Simulation summary

MnSeO4 (Cmcm, No. 63) / the RPA on the spins' coupling (on r²SCAN+U's orbitals) / lead of parallel spins by the RPA: -6 meV per magnetic atom